Calculated properties

| Formula | Space group | Functional | Computed least direct gap by G0W0 with spin-orbit coupling [eV] | Computed excess of the least direct gap over the band gap by G0W0 with spin-orbit coupling [eV] |
|---|---|---|---|---|
| Cs2SnBi2 | Ibam | G₀W₀@r2SCAN (with r2SCAN's spin-orbit coupling added) | 0.83 | 0.00 |
| Ca2H6Ru | Fm-3m | G₀W₀@r2SCAN (with r2SCAN's spin-orbit coupling added) | 4.16 | 0.00 |
| LiTlCl4 | I-4 | G₀W₀@r2SCAN (with r2SCAN's spin-orbit coupling added) | 4.94 | 0.00 |
| LiSbP2Se6 | P-31c | G₀W₀@r2SCAN (with r2SCAN's spin-orbit coupling added) | 2.33 | 0.18 |
| CsNaO | P21/c | G₀W₀@r2SCAN (with r2SCAN's spin-orbit coupling added) | 3.35 | 0.00 |
| AsClSr2 | I41/amd | G₀W₀@r2SCAN (with r2SCAN's spin-orbit coupling added) | 2.48 | 0.02 |
| Li3AuS2 | Ibam | G₀W₀@r2SCAN (with r2SCAN's spin-orbit coupling added) | 3.11 | 0.00 |
| BaO2Pb | C2/c | G₀W₀@r2SCAN (with r2SCAN's spin-orbit coupling added) | 2.99 | 0.00 |
| SbSiTe3 | R-3 | G₀W₀@r2SCAN (with r2SCAN's spin-orbit coupling added) | 0.79 | 0.00 |
| thallous chloride (TlCl) | Cmcm | G₀W₀@r2SCAN (with r2SCAN's spin-orbit coupling added) | 3.87 | 0.13 |
| BBr2H4Tl3 | P3m1 | G₀W₀@r2SCAN (with r2SCAN's spin-orbit coupling added) | 4.03 | 0.05 |
| PbS | C2/m | G₀W₀@r2SCAN (with r2SCAN's spin-orbit coupling added) | 1.02 | 0.00 |
| K4P2PdS8 | P-1 | G₀W₀@r2SCAN (with r2SCAN's spin-orbit coupling added) | 3.51 | 0.00 |